DFT results

Compound & Symmetry & System & Method & Result \\
\hline
Fe1 Mn1 Ti1 V1 & P4mm, No. 99 & - & DFT (r2SCAN) & magnetisation 0.23 T; spin polarisation at Fermi level -5 % \\
Y2Zr2BiSb & Cmcm & - & DFT (r2SCAN) & formation energy -0.82 eV per atom \\
rhombohedral Al$_{4}$C$_{3}$ & - & [11-20] axis strained uniaxially by -2.4% & DFT-PBEsol & lowest optical phonon at the zone centre (negative if imaginary) 164.2 cm⁻¹; mean lattice thermal conductivity at 300 K 26.91 W/(m K); lattice thermal conductivity across the c axis at 300 K 28.37 W/(m K); lattice thermal conductivity along the c axis at 300 K 23.99 W/(m K); mean lattice thermal conductivity at 300 K with a single isotope of each element 26.96 W/(m K) \\
SmMoO4Br & P-1 & - & DFT (r2SCAN) & elastic constant (C44) 8.8 GPa; elastic constant (C55) 28.4 GPa; elastic constant (C66) 10.4 GPa; elastic constant (C14) 3.7 GPa; elastic constant (C15) 4.6 GPa; elastic constant (C16) -6.0 GPa \\